Calculated properties

chalcopyrite BeGeN₂ by HSE06 -> unit cell volume (16 atoms) 146.1 Å³, volume per atom 9.130 Å³
K₂HgSiS₃Se [No. 8] by r²SCAN -> volume of the unit cell 425.5 Å³, number of atoms in the cell 16
Y₄GeSe₃ [No. 13] by r²SCAN -> unit cell volume 391.7 Å³, number of atoms in the cell 16
SrBi₃ [No. 221] by r²SCAN -> unit cell volume 129.0 Å³, number of formula units Z 1
Co₂Cu₂In₂BiSb [No. 6] by PET-OMat-S (machine-learned potential) -> unit cell volume (Z = 1) 141.7 Å³, volume per atom 17.71 Å³
Pb₂HfTiO₆ [No. 25] by SevenNet-0 (machine-learned potential) -> unit cell volume 139.7 Å³, number of formula units Z 1
BiSbS₃ [No. 160] by MACE-MPA-0+D3(BJ) (machine-learned potential) -> unit cell volume (hexagonal axes) 371.6 Å³, number of formula units Z 3
w-boron arsenide by r²SCAN -> unit cell volume (Z = 2) 54.72 Å³, volume per atom 13.68 Å³
Pd₇Au [No. 225] by GFN1-xTB (tight binding) -> unit cell volume (Z = 4) 519.1 Å³, volume per atom 16.22 Å³
Ti4Nb3 [R-3m] by SCAN -> cell volume (hexagonal axes) 363.6 Å³, number of atoms in the cell 21
RuOBrCl [Imm2] by r2SCAN+rVV10 -> unit cell volume (Z = 2) 155.0 Å³, volume per atom 19.38 Å³
SnHfO₃ [No. 148] by r2SCAN+rVV10 -> unit cell volume (hexagonal axes, Z = 6) 505.6 Å³, volume per atom 16.85 Å³